First-principles data

OFR2 run on NbB2 (space group R-3m) (remark: doubtful: it includes the strain energy of another functional's geometry) finished: E_form = -0.67 eV per atom; vs observed: NbB2 (P6/mmm): formation enthalpy = -251.2 kJ/mol (298 K)